Simulation summary

* triclinic C4H5N3BrCl (P-1): r2SCAN+rVV10 shifted to the HSE06 gap long-wavelength limit of the optical refractive index n_∞ 1.84, ε_∞ 3.39, real part of the complex refractive index at 589 nm 1.90, long-wavelength birefringence 0.474, birefringence value (Δn) at λ = 589 nm 0.524, V_d 17